Calculated properties

crystal, space group, case, theory, result
PbHfO3–KTaO3 heterointerface (substrate: Sr0.5Ca0.5ZrO3(001)), -, -, a dielectric-dependent hybrid+SOC, VBO (first layer relative to the second layer) 0.773 eV; calculated bandgap of the first layer 3.50 eV; calculated bandgap of the second layer 3.63 eV
Cs2PbCl4, I4/mmm, -, r²SCAN+rVV10, me* (∥ ab) 0.28 m_e; effective mass of electrons along the crystallographic c axis 4.0 m_e
La2 Pd1 Si3, P6/mmm, "neutral palladium on the lanthanum site (next to 12 Si), 24-atom cell", HSE06, density of states within about 0.4 eV of the Fermi energy 0.358 states/eV per atom
Cu1 Y1 Zn4, Pmma, -, r²SCAN, mean Bader effective charge QB of Y 1.64 e; mean Bader effective charge QB of Cu -0.62 e; mean Bader effective charge QB of Zn -0.25 e